Calculated properties

Compound  Space group  Method  Directionally averaged bare plasma frequency [eV]  Direction-averaged resistivity scaling figure of merit (ρ0λ) [10⁻¹⁶ Ω m²]  VRH Poisson's ratio  Longitudinal wave speed cL in a polycrystal [km/s]  Transverse wave speed cT in a polycrystalline solid [km/s]  Debye temperature ΘD from the average sound velocity [K]
ZrTaV4  F-43m  DFT-PBEsol  3.777  7.912  0.455  4.827  1.385  189.7